Calculated properties

Within DFT (PBEsol), TaNbPd10 (space group C2/m) is found to have a softest optical mode frequency at q = 0 (negative if unstable) of 80.47 cm⁻¹.
Within MACE-MPA-0 (machine-learned potential), Na3ReO4 (space group I-42m) is found to have a softest optical mode frequency at q = 0 (negative if unstable) of 114.4 cm⁻¹.
Na3N (space group Pm-3m) was studied in MACE-MPA-0 (machine-learned potential), where its softest optical mode frequency at q = 0 (negative if unstable) equals 100.7 cm⁻¹.
PbGeSi6 (space group R3m) was studied in r2SCAN meta-GGA, where its softest optical mode frequency at q = 0 (negative if unstable) equals 77.20 cm⁻¹, its direction-averaged lattice contribution to the thermal conductivity at 300 K equals 30.04 W/m-K, its phonon thermal conductivity perpendicular to the c-axis at 300 K equals 29.20 W/m-K, its κL along the c axis at 300 K equals 31.71 W/m-K and its direction-averaged lattice contribution to the thermal conductivity at 300 K with every element isotopically pure equals 31.50 W/m-K.
Sc3InB4 (space group Pmmm) was studied in MACE-MPA-0 (machine-learned potential) (remark: doubtful: it relaxed to a cell whose proportions differ from the given one's by over 8%), where its softest optical mode frequency at q = 0 (negative if unstable) equals 104.8 cm⁻¹.
Within HSE06 hybrid DFT, Cd4LaY (space group F-43m) (cell parameters taken from Mg4LaY) is found to have a softest optical mode frequency at q = 0 (negative if unstable) of 52.32 cm⁻¹.
Within HSE06 hybrid DFT, Sr2CdAsSb (space group Cmc21) is found to have a softest optical mode frequency at q = 0 (negative if unstable) of 51.90 cm⁻¹.
Within HSE06+D3(BJ), NbOClBr2 (space group C2) is found to have a softest optical mode frequency at q = 0 (negative if unstable) of 41.41 cm⁻¹.